Calculated properties

TiVGaN in #186 was studied in r2SCAN meta-GGA, where its M_tot per f.u. equals 0.00 μB.

AlRhO3 in R3c was studied in r2SCAN meta-GGA, where its M_tot per f.u. equals 0.00 μB.

Within r2SCAN meta-GGA, LiTcIr₂ in #187 is found to have a M_tot per f.u. of 0.00 μB.

Within r2SCAN meta-GGA, FePd2Cd in I4/mmm is found to have a M_tot per f.u. of 3.74 μB.

Within rev-vdW-DF2, KTlF₂ in #129 is found to have a M_tot per f.u. of 0.00 μB.

Within r2SCAN+D4, NbTeBr₂Cl in #13 is found to have a M_tot per f.u. of 0.00 μB.

Nb3N2 in Pbcn was studied in r2SCAN+rVV10, where its M_tot per f.u. equals 0.00 μB.

Ca₂CuTeO₆ in #14 was studied in r2SCAN meta-GGA, where its M_tot per f.u. equals 0.00 μB.

Cs2NaCrI6 in P-3m1 was studied in LAK (remark: other calculations of this phase find no net moment), where its M_tot per f.u. equals 3.01 μB.

Rb₂KIrO₆ in #12 was studied in r2SCAN meta-GGA, where its M_tot per f.u. equals 0.00 μB.

Within r2SCAN+rVV10, AgNbS₂ in #186 is found to have a M_tot per f.u. of 0.00 μB.

In₅Te₆ in #12 was studied in r2SCAN+rVV10, where its M_tot per f.u. equals 0.00 μB.

Within rev-vdW-DF2, Ta₃SeI₇ in #186 is found to have a M_tot per f.u. of 0.00 μB.

Within r2SCAN meta-GGA, Mg₂FeCoGe₂ in #72 is found to have a M_tot per f.u. of 0.97 μB.

K2NiMnCl6 in P21/m was studied in r2SCAN+U+rVV10, where its M_tot per f.u. equals 0.00 μB.

Hf3GeO8 in I-42m was studied in r2SCAN meta-GGA, where its M_tot per f.u. equals 0.00 μB.

Mo₄Ir₅Ge in #14 was studied in r2SCAN meta-GGA, where its M_tot per f.u. equals 0.00 μB.

Cs₂VCl₆ in #139 was studied in r2SCAN+rVV10 (remark: the magnetic order is undecided), where its M_tot per f.u. equals 0.00 μB.

BaWIr5B2 in P4/mmm was studied in GGA-PBE, where its M_tot per f.u. equals 0.00 μB.

Within r2SCAN meta-GGA, SrCuVS₃ in #63 (remark: the magnetic order is undecided) is found to have a M_tot per f.u. of 2.00 μB.

Within HSE06+D3, C16H28CuN2O2 in C2/c (remark: another spin order may be lower) is found to have a M_tot per f.u. of 1.00 μB.

Ba₂SrCdFe₂O₆ in #12 was studied in GGA-PBE (remark: another spin order may be lower), where its M_tot per f.u. equals 6.72 μB.

Within r2SCAN meta-GGA, CoPdSi in P4/nmm (remark: the magnetic order is undecided) is found to have a M_tot per f.u. of 0.30 μB.

U₃Cu₃P₄ in #220 was studied in GGA-PBE, where its M_tot per f.u. equals 0.00 μB.

CsB₂AsO₆ in #46 was studied in r2SCAN+rVV10, where its M_tot per f.u. equals 0.00 μB.

Within r2SCAN+U, VBr₄ in #215 is found to have a M_tot per f.u. of 0.00 μB.

Within LDA+U, GdTaP₂Cl₂ in #166 (remark: another spin order may be lower) is found to have a M_tot per f.u. of 6.99 μB.

Within r2SCAN meta-GGA, BaBPO₅ in #152 is found to have a M_tot per f.u. of 0.00 μB.

RhGe₂Se₆ in #162 was studied in r2SCAN meta-GGA, where its M_tot per f.u. equals 0.00 μB.

double perovskite K₂LiInF₆ was studied in PBE0, where its M_tot per f.u. equals 0.00 μB.

Bi₂BrCl₇ in #1 was studied in r2SCAN+rVV10, where its M_tot per f.u. equals 0.00 μB.

Within GGA-PBEsol, ScTi₄Al₅ in #123 is found to have a M_tot per f.u. of 0.32 μB.